First-principles data

hexagonal Rb2GdF6 (space group #189); r2SCAN meta-GGA; L* value 15; CIELAB a* (+ red, − green) 0.00; CIE b* -5; metric chroma C*ab 5
tetragonal GdMo2Al4 (space group #139); r2SCAN meta-GGA; L* value 75; CIELAB a* (+ red, − green) 0.00; CIE b* 1; metric chroma C*ab 1
orthorhombic Sr3Rh4Sb4 (space group #71); r2SCAN meta-GGA; L* value 74; CIELAB a* (+ red, − green) 3; CIE b* 5; metric chroma C*ab 6
tetragonal Co2Ga (space group #139); r2SCAN meta-GGA; L* value 78; CIELAB a* (+ red, − green) 2; CIE b* 10; metric chroma C*ab 10
rhombohedral InGeTe (space group #166); r²SCAN+rVV10; L* value 68; CIELAB a* (+ red, − green) 0.00; CIE b* -5; metric chroma C*ab 5
SrRhPdBi2 (space group P21/m); r²SCAN+rVV10; L* value 73; CIELAB a* (+ red, − green) 2; CIE b* 14; metric chroma C*ab 15
tetragonal ZrIr2Si2 (space group #129); r2SCAN meta-GGA; L* value 75; CIELAB a* (+ red, − green) -6; CIE b* 0.00; metric chroma C*ab 6
hexagonal molybdenum monoarsenide (MoAs) (space group #187); r2SCAN meta-GGA; L* value 74; CIELAB a* (+ red, − green) 0.00; CIE b* -4; metric chroma C*ab 4
tetragonal NbPd6Au (space group #123); r2SCAN meta-GGA; L* value 85; CIELAB a* (+ red, − green) -1; CIE b* 3; metric chroma C*ab 3
monoclinic Ba3Pd2Zn4 (space group #12); r2SCAN meta-GGA; L* value 81; CIELAB a* (+ red, − green) 0.00; CIE b* 9; metric chroma C*ab 9
cubic NbV4Sn (space group #216); r2SCAN meta-GGA; L* value 81; CIELAB a* (+ red, − green) -3; CIE b* 4; metric chroma C*ab 5
orthorhombic CaYGa2 (space group #38); r2SCAN meta-GGA; L* value 75; CIELAB a* (+ red, − green) 0.00; CIE b* 2; metric chroma C*ab 2
orthorhombic Y3Cu6Ga5 (space group #71); r2SCAN meta-GGA; L* value 77; CIELAB a* (+ red, − green) 2; CIE b* 3; metric chroma C*ab 4
NiPdZnAl (space group P4mm); r2SCAN meta-GGA; L* value 75; CIELAB a* (+ red, − green) 4; CIE b* 11; metric chroma C*ab 12
monoclinic SrCa5Ag6 (space group #10); r2SCAN meta-GGA; L* value 83; CIELAB a* (+ red, − green) -4; CIE b* 10; metric chroma C*ab 11
W6Mo (space group R-3); r2SCAN meta-GGA; L* value 80; CIELAB a* (+ red, − green) -2; CIE b* 3; metric chroma C*ab 3
tetragonal Ti3RhIr2 (space group #123); r2SCAN meta-GGA; L* value 78; CIELAB a* (+ red, − green) 0.00; CIE b* 0.00; metric chroma C*ab 0.00
tetragonal WPd2Pt (space group #99); r2SCAN meta-GGA; L* value 83; CIELAB a* (+ red, − green) 0.00; CIE b* -2; metric chroma C*ab 2
PdAg4Au (space group C2/m); r2SCAN meta-GGA; L* value 83; CIELAB a* (+ red, − green) 0.00; CIE b* 7; metric chroma C*ab 7
orthorhombic Y6RhPd2 (space group #71); r2SCAN meta-GGA; L* value 79; CIELAB a* (+ red, − green) -2; CIE b* 6; metric chroma C*ab 6
TaVRh (space group P4mm); r2SCAN meta-GGA; L* value 81; CIELAB a* (+ red, − green) 3; CIE b* 3; metric chroma C*ab 4